First-principles data

We ran DFT (r2SCAN) on the (11-2) facet of ZnAu11Ba (No. 12) and found that its surface energy is 0.83 J/m².
We ran DFT (r2SCAN) on the (100) facet of Cr4FeMgO8 (No. 216) (remark: may be polar) and found that its surface energy is 1.77 J/m².
When the (112) facet of WZr15O32 (No. 121) is calculated with DFT (r2SCAN), the surface energy is 1.28 J/m².
When the (001) surface of La5PSb4 (I4/mmm) (15.9 Å film) is calculated with hybrid DFT (HSE06) (remark: doubtful: it includes the strain energy of another functional's geometry), the surface energy is 0.52 J/m².
We ran DFT (r2SCAN) on the (110) facet of Al8Fe4Nd (No. 139) (terminated by half a plane of NdFe2 over 2 Al) and found that its surface energy is 1.98 J/m².
When the (011) facet of Fe2K4O5 (No. 14) (terminated by O over K) is calculated with r²SCAN+U, the surface energy is 0.68 J/m².
We ran DFT (r2SCAN) on the (100) surface of Zr3N4 (Fd-3m) and found that its surface energy is 1.21 J/m².
When the (0001) surface of Ca2RuZn6 (P-3m1) (17.4 Å film) is calculated with DFT (r2SCAN), the surface energy is 0.86 J/m².
As measured, SiO2 (quartz, P3121) has a mean surface energy of 0.78 J/m² (powder). When the (0001) facet of α-quartz SiO2 (9.1 Å film) is calculated with MACE-MPA-0 (machine-learned potential), the surface energy is 2.20 J/m².
We ran DFT (r2SCAN) on the (102) surface of famatinite Cu3SbS4 (I-42m) and found that its surface energy is 0.32 J/m².
We ran r²SCAN+rVV10 on the (011) surface of Sb2F7 (P21/m) (ending in 2 F over F) and found that its surface energy is 0.36 J/m².
When the (10-10) facet of MoTiC2 (No. 166) (5.3 Å film) is calculated with BEEF-vdW (remark: doubtful: it includes the strain energy of another functional's geometry), the surface energy is 3.11 J/m².
We ran r²SCAN+rVV10 on the (10-2) facet of IrSrBa (No. 11) and found that its surface energy is 0.43 J/m².
When the (101) facet of FeMo2Ta3 (No. 123) (9.0 Å film) is calculated with DFT (r2SCAN), the surface energy is 3.18 J/m².
We ran PET-OMat-S (machine-learned potential) on the (101) facet of Sn2Rh (No. 140) (8.5 Å film) and found that its surface energy is 0.80 J/m².
When the (110) facet of Ni4ZrAs2 (No. 136) is calculated with DFT (r2SCAN), the surface energy is 1.63 J/m².